r²SCAN predicts that Sc4Bi2O in I4/mmm has an absorption cross section per unit volume of a small sphere in water from 400 to 700 nm of 13 μm²/μm³ and an absorption cross section per unit volume of a small sphere in water from 700 to 1350 nm of 9.3 μm²/μm³.

r²SCAN predicts that La3Pd4Ag2 in C2/m has a modulus of rigidity of 15.5 GPa, a Young's modulus E of 43.6 GPa, a Poisson ratio (ν) of 0.41, a density ρ of 8.50 g/cm^3, a bulk modulus B of 75.1 GPa and a universal elastic anisotropy (AU) of 2.0.

r²SCAN gives CaNi2P4 in I4/mmm a nickel 3d occupation number per atom of 8.9, an occupied Ni 3d band center relative to the Fermi level of -2.73 eV, a phosphorus 3p occupation number per atom of 3.7 and an occupied P 3p band center relative to the Fermi level of -5.03 eV.

HISS predicts that La2Pd4AgSb3 in C222 has a density of states within about 0.4 eV of the Fermi energy of 0.270 states/eV per atom.